First-principles data

| Compound | Symmetry | Theory | Result |
|---|---|---|---|
| BaPtO2 | Cmcm | r²SCAN+SOC | valence spin splitting 0.00 meV; valence spin splitting coefficient α 0.00 eV Å; conduction spin splitting 0.00 meV; conduction spin splitting coefficient α 0.00 eV Å |
| LiBa4Mo2N7 | P2/c | r²SCAN+SOC | valence spin splitting 0.00 meV; valence spin splitting coefficient α 0.00 eV Å; conduction spin splitting 0.00 meV; conduction spin splitting coefficient α 0.00 eV Å |
| PN4H8Cl | Pbcn | r²SCAN+SOC | valence spin splitting 0.00 meV; valence spin splitting coefficient α 0.00 eV Å; conduction spin splitting 0.00 meV; conduction spin splitting coefficient α 0.00 eV Å |
| cubic NiSi64 | P-43m, #215 | r²SCAN+SOC | valence spin splitting 0.00 meV; conduction spin splitting 0.00 meV |
| tetragonal BeFPSr | P4/nmm, #129 | r²SCAN+SOC | valence spin splitting 0.00 meV; valence spin splitting coefficient α 0.00 eV Å; conduction spin splitting 0.00 meV; conduction spin splitting coefficient α 0.00 eV Å |
| monoclinic C12H13N3O6 | P2_1, #4 | r²SCAN+SOC | valence spin splitting 0.00 meV; conduction spin splitting 0.00 meV |
| monoclinic C11H11ClN4O2 | Cc, #9 | r²SCAN+SOC | valence spin splitting 0.00 meV; conduction spin splitting 0.00 meV |
| tetragonal CaCl4F4Sr3 | P4mm, #99 | r²SCAN+SOC | valence spin splitting 0.00 meV; conduction spin splitting 0.00 meV |
| tetragonal rubidium monouranate | I4/mmm, #139 | r²SCAN+SOC | valence spin splitting 0.00 meV; valence spin splitting coefficient α 0.00 eV Å; conduction spin splitting 0.00 meV; conduction spin splitting coefficient α 0.00 eV Å |
| triclinic C13H22N2O | P-1, #2 | r²SCAN+SOC | valence spin splitting 0.00 meV; valence spin splitting coefficient α 0.00 eV Å; conduction spin splitting 0.00 meV; conduction spin splitting coefficient α 0.00 eV Å |
| monoclinic As2Se2Te | C2/m, #12 | r²SCAN+SOC | valence spin splitting 0.00 meV; valence spin splitting coefficient α 0.00 eV Å; conduction spin splitting 0.00 meV; conduction spin splitting coefficient α 0.00 eV Å |
| BaBAsS4 | Pnma | r²SCAN+SOC | valence spin splitting 0.00 meV; valence spin splitting coefficient α 0.00 eV Å; conduction spin splitting 0.00 meV; conduction spin splitting coefficient α 0.00 eV Å |